With r2SCAN, we obtain for orthorhombic TiSn7O16 (110) (Immm) (top layer 4 O, then TiSn3 and, on the other side, top layer 4 O, then 4 Sn) a surface energy averaged over both terminations of 1.37 J m-2 and an isotropic part of the mean tensile surface stress of 1.6 N/m. With HSE06, we obtain for monoclinic InTaO4 (001) (C2/m) (film 13.2 angstroms in thickness) a surface ionization potential (IP) of 9.42 eV. Calculations on monoclinic BaAlTaO5 (C2/c) with r2SCAN yield a frequency of the strongest IR mode of 552 cm-1, an intensity of the strongest IR band of 1568 km/mol, a total IR intensity of 9452 km/mol and a highest polar LO phonon frequency of 823 cm-1. Calculations on monoclinic LiHgAsCl6 (C2) with r2SCAN+rVV10 yield a formation energy per atom of -1.10 eV atom⁻¹. With r2SCAN, we obtain for triclinic Sc13Ag2 (P-1) a ρλ product along the least favorable axis of 40.3 ×10⁻¹⁶ Ω m² and a spin polarisation of the current of -19 %. With r2SCAN, we obtain for monoclinic ordered Sc0.25Ga0.75N (Cm) an elastic constant C44 of 70.3 GPa, an elastic constant C55 of 77.0 GPa, an elastic constant C66 of 75.6 GPa, an elastic constant C15 of 2.4 GPa, an elastic constant C25 of -6.9 GPa and an elastic constant C35 of -5.6 GPa. Calculations on a BiScO3/SrHfO3 heterostructure, (001) orientation, at the in-plane lattice constant of PbZr0.5Sn0.5O3 with a dielectric-dependent hybrid with spin–orbit coupling (remark: this method failed a lab check: barrier for electrons) yield a ΔE_c (SrHfO3 relative to BiScO3) of 1.905 eV. Calculations on a neutral P vacancy (site 1 of 3) in In4P3Sb (P1) (32-atom cell) with B1WC (remark: doubtful: a missing or small moment may come from starting with too little spin, or none) yield a computed maximum bandgap in the neighbourhood of the Fermi energy of 0.416 eV, a computed occupied-unoccupied gap of 0.000 eV, a total spin moment per cell of 0.000 Bohr magnetons and a maximum local spin moment of 0.000 Bohr magnetons. Calculations on triclinic LiPuO2(AsO4) (P-1) with r2SCAN yield a ΔE_hull of 0.0 meV/atom, a cohesive energy per atom of 4.93 eV atom⁻¹, a theoretical density of 5.49 g/cm3 and a DFT+SOC formation energy of -2.213 eV atom⁻¹. With r2SCAN, we obtain for orthorhombic Sr2RhPtIn4 (Amm2) a Rh 4d orbital occupancy per atom of 8.6, a rhodium 4d band centre (filled states only, Fermi level at zero) of -1.96 eV, a Pt 5d orbital occupancy per atom of 9.2, a platinum 5d band centre (filled states only, Fermi level at zero) of -3.21 eV, an In 5s orbital occupancy per atom of 1.2 and an indium 5s band centre (filled states only, Fermi level at zero) of -5.64 eV. With r2SCAN, we obtain for BaNiRhZn (R3m) a zz component of the Ba electric-field-gradient tensor in its principal axis system of -13.1 ×10²¹ V/m², a quadrupole asymmetry parameter for barium of 0.00, an absolute value of the nuclear quadrupole coupling constant of barium of 74.5 MHz, a highest-frequency Ba NQR line of 37.3 MHz, a zz component of the Ni electric-field-gradient tensor in its principal axis system of 0.04 ×10²¹ V/m² and a zz component of the Rh electric-field-gradient tensor in its principal axis system of 5.32 ×10²¹ V/m². With r2SCAN, we obtain for tetragonal Pt5CuSi (P4/mmm) a zz component of the Cu electric-field-gradient tensor in its principal axis system of 0.93 ×10²¹ V/m², a quadrupole asymmetry parameter for copper of 0.00, an absolute value of the nuclear quadrupole coupling constant of copper of 4.97 MHz, a highest-frequency Cu NQR line of 2.48 MHz and a quadrupole asymmetry parameter for silicon of 0.00. With HSE06+D3, we obtain for tetragonal Ga2BiSb (I-42d) a theoretical density of 6.74 g/cm3 and an energy relative to competing phases of 20 meV/atom. Calculations on Ca3Ir(CN)3 (P63/m) (at 300 K) with r2SCAN yield a 100 × F_cubic/F_harmonic at classical thermal displacements of 17, a four-phonon scattering as a percentage of all scattering of heat-carrying phonons of 19 and a percentage contribution of tunneling to thermal conductivity of 11. Calculations on a (100) surface slab of K2CdGeSe4 (around 8 Å in thickness, indices relative to the ordered structure's axes, outermost Se exchanged for Te) with HISS+SOC yield an E_vac − E_CBM of 3.40 eV. With r2SCAN+U, we obtain for CuCr3(PO4)4 (Pm) a zz component of the Cu electric-field-gradient tensor in its principal axis system of 20.2 ×10²¹ V/m², a quadrupole asymmetry parameter for copper of 0.25, an absolute value of the nuclear quadrupole coupling constant of copper of 108 MHz and a highest-frequency Cu NQR line of 54.3 MHz. Calculations on monoclinic Mg5Ag2Ga2 (C2/m) with r2SCAN yield an absorptive part of the interband relative permittivity at 0.5 eV of 81, an absorptive part of the interband relative permittivity at 0.75 eV of 70, an absorptive part of the interband relative permittivity at 1 eV of 54, an absorptive part of the interband relative permittivity at 1.25 eV of 48, an absorptive part of the interband relative permittivity at 1.5 eV of 36 and an absorptive part of the interband relative permittivity at 2 eV of 29. Calculations on monoclinic Mg3TeSe2 (Cc) with r2SCAN+rVV10 yield a B_0 of 46 GPa. Calculations on YbPdIn4 (Cmcm) with r2SCAN yield an Yb 5d orbital occupancy per atom of 1.8, an ytterbium 5d band centre (filled states only, Fermi level at zero) of -3.17 eV, an Yb 4f orbital occupancy per atom of 13.8, an ytterbium 4f band centre (filled states only, Fermi level at zero) of -0.33 eV, a Pd 4d orbital occupancy per atom of 9.3 and a palladium 4d band centre (filled states only, Fermi level at zero) of -3.49 eV. With r2SCAN+U, we obtain for orthorhombic InMoO4 (Cmmm) (600 K) a median v_g (heat carriers, highest-κ direction) of 3.3 km/s and a median lifetime of phonons carrying heat along the best-conducting direction of 1.6 ps. Calculations on cubic Sc3SnN (Pm-3m) with r2SCAN yield a Sc 3d orbital occupancy per atom of 1.8, a scandium 3d band centre (filled states only, Fermi level at zero) of -2.57 eV, a Sn 5s orbital occupancy per atom of 1.4, a tin 5s band centre (filled states only, Fermi level at zero) of -8.58 eV, a Sn 5p orbital occupancy per atom of 3.4 and a tin 5p band centre (filled states only, Fermi level at zero) of -3.12 eV. Calculations on PbCu2(SeO3)2Br2 (Cmcm) with r2SCAN yield a m_e* of 2.60 m₀. Calculations on monoclinic Na5HF4 (C2/m) (biaxial ε_∥ = -0.5%, (010) plane) with HSE06+BSE yield an electron–hole binding energy of the lowest direct excitonic state of 1.929 eV, a first bright exciton energy E_X of 4.767 eV and a RI at 589 nm (incl. excitons) of 1.523. Calculations on Na2CoGeO4 (Pmn21) (at 300 K) with r2SCAN+U yield a κ_L ∥ a (within one 100 nm grain) of 9.2 W/(m K), a lattice thermal conductivity along the b axis within a single 100 nm grain of 3.8 W/(m K) and a c-axis κ_ph within one 100 nm crystallite of 6.1 W/(m K). With r2SCAN, we obtain for rhombohedral Ti2Pd3Cu3 (R32) an absorptive part of the interband relative permittivity at 3 eV of 21 and an absorptive part of the interband relative permittivity at 5 eV of 7.9. Calculations on tetragonal Co2PtNi (P4/mmm) (biaxial ε_∥ = -1.6%, (001) plane) with PBEsol+DMFT yield a computed energy band gap of 0.00 eV. With r2SCAN+rVV10, we obtain for orthorhombic Sr2OI2 (Ibam) an elastic constant C11 of 31.3 GPa, an elastic constant C12 of 26.6 GPa, an elastic constant C13 of 21.0 GPa, an elastic constant C22 of 54.8 GPa, an elastic constant C23 of 17.1 GPa and an elastic constant C33 of 71.8 GPa. With r2SCAN+rVV10, we obtain for monoclinic Ba8PdO2 (C2/m) a B_0 of 10 GPa. With HSE06, we obtain for orthorhombic PbGa2Te4 (Cccm) a V/N of 32.4 Å³/atom. With r2SCAN, we obtain for monoclinic Ba3Au8Sn3 (C2/m) a partial DOS of Ba 5d states at E_F per eV and Ba atom of 0.46, a partial DOS of Au 5d states at E_F per eV and Au atom of 0.091, a partial DOS of Sn 5s states at E_F per eV and Sn atom of 0.074 and a partial DOS of Sn 5p states at E_F per eV and Sn atom of 0.66. Calculations on CaTe(100) on top of NaLuS2(10-14) with r2SCAN+rVV10 yield a work of interfacial separation of 0.354 J m-2, a shortest distance across the interface of 2.90 Å and an interface dipole potential step ΔV of -0.0140 eV. With r2SCAN with HSE06 band edges, we obtain for a Mg-for-Li substitution (Mg_Li) in monoclinic Li4InAsO6 (C2) (at (0, 0.82, 0.5) on the 2b Wyckoff position) a number of singly occupied orbitals in the +1 charge state of 0.00, a number of singly occupied orbitals in the 0 charge state of 1 and a number of singly occupied orbitals in the -1 charge state of 0.00.